Calculated properties

| crystal | space group | theory | result |
|---|---|---|---|
| KSbB2O6 | Cc | r2SCAN | quadrupole coupling size (Sb) 93.7 MHz; highest NQR line (Sb) 25.1 MHz |
| Ba2PdPt3In4 | P-4m2 | r2SCAN | quadrupole coupling size (Pd) 146 MHz; highest NQR line (Pd) 43.9 MHz |